DFT results

| formula | space group | theory | result |
|---|---|---|---|
| Tl(NO3)2 | P1, triclinic | r2SCAN meta-GGA | average volume per atom 14.6 Å^3/atom |
| AgZn6Ga2 | Immm | r2SCAN meta-GGA | ρλ along the worst axis 16.4 ×10⁻¹⁶ Ω m² |